First-principles data

compound  space group  case  functional  remark  result
Au$_3$Pd$_{12}$Sb  No. 123  -  r2SCAN  -  elastic shear modulus 41.3 GPa; elastic modulus 115 GPa; Poisson ratio (ν) 0.39; crystallographic density D$_x$ 13.2 g/cm^3; bulk modulus −V(∂P/∂V) 172 GPa; universal anisotropy index (5G_V/G$_R$ + K$_V$/K$_R$ − 6) 1.4
CuAuK$_4$P$_2$  No. 12  -  PBEsol  -  ΔE$_f$ -0.41 eV atom⁻¹
SrSb2B4O12  C2/c  -  r2SCAN shifted to the HSE06 gap  -  energy at which direct absorption first reaches 1 per micrometre 5.89 eV; calculated optical absorption onset relative to E$_g$ 0.45 eV; energy at which direct absorption first reaches 10 per micrometre 6.40 eV; linear absorption coefficient (direct transitions, 589 nm) 0.00 per μm; photovoltaic efficiency limit of a 0.5 μm film from direct optical transitions 0.0 %
C$_{13}$H$_{11}$Br$_2$N$_2$Sb  No. 8  +1.6% biaxial strain in the (001) plane  DSH  -  calculated bandgap energy 4.45 eV
non-crystalline aluminum titanium hafnium oxide (Ti/(Al+Ti+Hf) = 0.14, Hf/(Al+Ti+Hf) = 0.09)  -  -  r2SCAN+rVV10  a learned potential made the glass  harmonic c$_V$ at 100 K 0.188 J g⁻¹ K⁻¹; harmonic c$_V$ at 150 K 0.327 J g⁻¹ K⁻¹; harmonic c$_V$ at 200 K 0.449 J g⁻¹ K⁻¹; harmonic c$_V$ at 250 K 0.549 J g⁻¹ K⁻¹; harmonic c$_V$ at 300 K 0.626 J g⁻¹ K⁻¹; harmonic c$_V$ at 400 K 0.731 J g⁻¹ K⁻¹
PdAgNa$_2$O$_4$  No. 10  -  r2SCAN  -  V/N 12.0 Å³ per atom
Bi3InS6  R3m  -  HSE06  -  optical dielectric constant 9.99; index of refraction 3.16; double refraction 0.723; normal-incidence reflectivity from ε$_∞$ 0.270; electronic part of the polarisability (α$_{el}$) 45.1 Å³ per formula unit
sodium metaborate  No. 167  -  r2SCAN  without LO-TO splitting  top zone-centre optical mode 1582 cm⁻¹
AlAu$_2$Mg  No. 225  -  N12  -  V/N 16.6 Å³ per atom
AuAsSe  Cm  -  r2SCAN+rVV10  -  mean Au on-site force constant 157 N/m; mean As on-site force constant 137 N/m; mean Se on-site force constant 122 N/m
PdGeO4  C2/m  at 300 K  r2SCAN+rVV10  -  median speed of the phonons responsible for heat conduction along the easiest heat-flow direction 4.1 km/s; median τ of heat-carrying phonons along the κ$_{max}$ direction 20 ps
VCo2B4  Immm  -  r2SCAN  -  ⟨V$_{Bader}$⟩(V) 7.7 Å^3; ⟨V$_{Bader}$⟩(Co) 9.0 Å^3; ⟨V$_{Bader}$⟩(B) 7.0 Å^3
cubic VSrO$_3$  No. 221  +4.5% shear strain between [110] and [001]  LDA  -  electronic DOS in a window of about ±0.2 eV centered on the Fermi energy 0.304 states/eV per atom
AgSrP  No. 194  p-type carriers  r2SCAN + SOC  The undoped crystal's own electrons and holes change the coefficient by 10 μV/K or more up to 10¹⁸ per cm³ at 600 K and up to 10¹⁹ at 900 K, and the second set's often at heavier doping and lower temperature too. Those values hang on the gap, and on giving electrons and holes the same relaxation time. r2SCAN usually makes a gap too narrow. HSE06 gives these bands a gap of 0.89 eV  300 K Seebeck coefficient when doped to 1e+18 carriers per cubic centimeter 370 μV K⁻¹; 300 K Seebeck coefficient when doped to 1e+19 carriers per cubic centimeter 191 μV K⁻¹; 300 K Seebeck coefficient when doped to 1e+20 carriers per cubic centimeter 61 μV K⁻¹
antiperovskite Sr3SnO  Pm-3m  Nd on Sr's site, in the growth that favours it most  r2SCAN+rVV10 with HSE06 band edges  -  formation energy with the Fermi level at midgap 0.13 eV
GaAlSrGe$_2$  No. 119  -  r2SCAN  doubtful: it relaxed to a cell whose proportions differ from the given one's by over 8%  min. optical phonon freq. at Γ (imag. as negative) 71.73 cm⁻¹
GaMnMgO$_4$  No. 91  -  r2SCAN+U  -  dE_g/dP -6.7 meV/GPa; calculated bandgap volume deformation potential α$_V$ 1.11 eV; calculated logarithmic volume derivative of the minimum direct bandgap 1.10 eV; slope of ln(magnetic moment) vs. ln(volume) 0.26; bulk modulus −V(∂P/∂V) 167 GPa
Ga$_2$BaTe$_4$  No. 66  -  r2SCAN+rVV10  -  mean Ba on-site force constant 54 N/m; mean Ga on-site force constant 123 N/m; mean Te on-site force constant 93 N/m
C$_9$H$_9$N$_3$O$_4$  No. 2  -  r2SCAN+rVV10  -  m$_e$* (12° from [100]) 4.0 m0; electron mass 17° off the [1$\bar{1}$0] direction 7.2 m0; effective electron mass at 3° to the ab-plane normal 41 m0
silver indium sulfide  No. 166  -  r2SCAN  -  density of states effective mass for electrons 1.0 m0; N$_C$ (300 K) 2.6e+19 cm^-3; energy offset of the second conduction band from the first 3.04 eV; effective mass (holes) 0.51 m0; m*$_{DOS}$,h 5.4 m0; effective density of states for holes at T = 300 K 3.1e+20 cm^-3
FeSc$_2$Si$_2$  No. 12  neutral v$_{Sc}$, site 4i at 0.19 0 0.11, Sc-rich  r2SCAN  -  E$_f$ (unrelaxed) 3.50 eV; Δμ$_{tot}$ 0.1 Bohr magnetons
NpTl$_2$Cl$_6$  No. 14  -  r2SCAN+rVV10  -  E$_{hull}$ 0.0 meV per atom; E$_{coh}$ per atom 3.76 eV atom⁻¹; crystallographic density D$_x$ 5.36 g/cm^3; formation energy E$_f$ calculated with spin–orbit coupling (SOC) -1.769 eV atom⁻¹
La4GaSe3  Pm-3m  -  r2SCAN+rVV10  -  imaginary part of the interband dielectric function at 3 eV 5.2; imaginary part of the interband dielectric function at 5 eV 9.4
RhBaOF$_4$  No. 57  -  r2SCAN  -  Ba 5d projected DOS at the Fermi level (states/eV per Ba atom) 0.009; Rh 4d projected DOS at the Fermi level (states/eV per Rh atom) 0.46; O 2p projected DOS at the Fermi level (states/eV per O atom) 0.16; F 2p projected DOS at the Fermi level (states/eV per F atom) 0.035